DFT results

Compound & Space group & System & Theory & Result & observed \\
\hline
hexagonal TiTa2N3 & P-6m2, #187 & - & GGA-PBEsol & volume 10 Å³ per atom & - \\
Mn2CoH5 & I4mm & - & r2SCAN+rVV10 & density 4.94 g/cm³; cohesive energy 3.06 eV/atom; states at Fermi level 0.01 per eV per atom & - \\
hexagonal SrMgSi & P-6m2, #187 & constrained to the SrAlSi lattice & GGA-PBE & theoretical band gap 0.0 eV & - \\
zinc-blende AlAs & F-43m & -2.25% biaxial strain in the (001) plane & HSE & theoretical band gap 2.0 eV & unstrained AlAs (F-43m): band gap 2.16 eV (298 K) \\
boron nitride & - & (110)-cut slab, ~9 Å thick, outermost B replaced by Al & HSE06@PBE & theoretical smallest direct gap 1.410 eV & - \\
rhombohedral Sr3Lu(PO4)3 & R3c, #161 & - & r²SCAN & volume 14 Å³ per atom & - \\
rhombohedral CoAlCr2O6 & R3, #146 & - & GGA-PBE & largest atomic moment 2.20 μB; magnetisation 0.00 T; lead of parallel spins over the best other order -121 meV per magnetic atom & - \\
tetragonal Sr3AlHO4 & I4/mcm, #140 & - & r²SCAN & volume 14 Å³ per atom & - \\